| Formula | Space group | Functional | Result |
|---|---|---|---|
| ScSbO4 | C2/c | r2SCAN | hole effective mass mh* at 16° from [001] 2.5 m_e; effective hole mass parallel to b 5.1 m_e; hole effective mass mh* at 16° from the (100) normal 5.8 m_e |
| Rb2NaIrCl6 | P-3m1 | r²SCAN+rVV10 | hole effective mass in the ab plane 3.8 m_e; hole effective mass along [001] 5.4 m_e |
| Cr2SeS3 | P3m1 | r²SCAN+rVV10 | hole effective mass in the ab plane 4.1 m_e |
| SrTi(AsO4)2 | P-3 | r2SCAN | hole effective mass in the ab plane 2.3 m_e; hole effective mass along [001] 5.3 m_e |
| LaNb7O12 | P21/c | r2SCAN | hole effective mass mh* at 10° from [001] 1.6 m_e; effective hole mass parallel to b 2.8 m_e; hole effective mass mh* at 10° from the (100) normal 5.9 m_e |
| CuAs4S3Cl | Pbcm | r²SCAN+rVV10 | hole effective mass along [001] 1.1 m_e; effective hole mass parallel to b 2.7 m_e; a-axis hole effective mass 2.8 m_e |
| AgAuBr4 | C2/c | r²SCAN+rVV10 | effective hole mass parallel to b 0.80 m_e; hole effective mass at 5 degrees from the direction perpendicular to the ab plane 1.3 m_e; hole eff. mass (5° from a) 3.0 m_e |
| CrICl2 | C2/m | r²SCAN+U+rVV10 | hole mass 2° off [10−1] 4.6 m_e; effective hole mass parallel to b 9.6 m_e; [101] hole mass 12 m_e |
| RbNaO | P4/nmm | r2SCAN | hole effective mass in the ab plane 3.5 m_e; hole effective mass along [001] 6.2 m_e |
| K3VO(CO3)(O2)2 | Cm | r2SCAN | hole effective mass mh* at 8° from [001] 20 m_e; effective hole mass parallel to b 41 m_e |
| tristrontium magnesium disilicate (Sr3MgSi2O8) | C2/c | r2SCAN | [10−1] hole mass 5.1 m_e; hole mass 20° off [101] 8.1 m_e; effective hole mass parallel to b 9.7 m_e |
| RbInH2 | Cmcm | r2SCAN | hole effective mass along [001] 0.092 m_e; a-axis hole effective mass 13 m_e; effective hole mass parallel to b 28 m_e |